* orthorhombic Mg6GaBi3 intermetallic (space group Pbam): r2SCAN+rVV10 EFG tensor eigenvalue V_zz for Ga 18.3 ×10²¹ V/m², EFG asymmetry parameter η at the Ga site 0.23, Ga NQCC (absolute value) 75.7 MHz, highest ν_NQR(Ga) 38.2 MHz